compound  space group  case  theory  remark  calculated E_gap [eV]  experiment
HfMn3Ti2V6  Immm, orthorhombic  -3.6% isotropic strain within the (001) plane  HISS  -  0.0  -
BCuHg2Se4  I-4, tetragonal  -  HSE06  -  0.8  -
Cu2Gd2O2STe  P4mm, tetragonal  -  HSE06  -  1.9  -
ErTe6Tl3Tm2  C2/m, monoclinic  -  HSE06  4f levels left out  1.0  -
(LaxGd1−x)2O3 (x = 0.875)  Ia-3, cubic  random mixed crystal  HSE06  -  4.8  -
AgF6PtRb  P312, trigonal  -  HSE06  -  4.1  -
Pb3S5Zn2  R3m, rhombohedral  -  HSE06  -  1.5  -
CrN3Zr2  Immm, orthorhombic  (010) surface, film thickness 6.7 Å  HSE06  -  0.0  -
Bi2Se3  R-3c  -  HISS+SOC  -  0.6  Bi2Se3 (phase not stated): band gap = 0.3 eV (direct)
LiSe2Sn  P-1, triclinic  -  HSE06  -  2.0  -
F5O7V4  P1, triclinic  -  HSE06  -  2.3  -
Al5LuMn2  I4/mmm, tetragonal  -  r²SCAN  -  0.0  -
V2SiAs  P-6m2  -  PBEsol  -  0.0  -
Co2PdZn2  I4/mmm, tetragonal  -  r²SCAN  -  0.0  -
Cs2KPo4Ta  I-42m, tetragonal  -  HSE06  -  1.8  -
F6K2RbV  P2_1/c, monoclinic  -  HSE06  -  3.8  -
Ce2BeS4  P21/m  -  HSE06  -  1.5  -
Hg3PbS3Te  Pmn2_1, orthorhombic  -  HSE06  -  1.4  -
SrxCa1−xTa2O6 (x = 0.667)  Pnma, orthorhombic  random mixed crystal  HSE06  -  5.0  -
InNaO4Sn  P2_1/c, monoclinic  -  HSE06  -  3.4  -
NaBa5Pd2  Immm  -  r²SCAN  -  0.0  -
Fe4CoB2P  I4/mcm  -  HSE06  -  0.0  -
Ga4SbP3  P63mc  -  B3PW91  -  1.7  -
chalcopyrite As2CdGe  -  -  HSE06  -  0.4  band gap = 0.53 eV (0 K)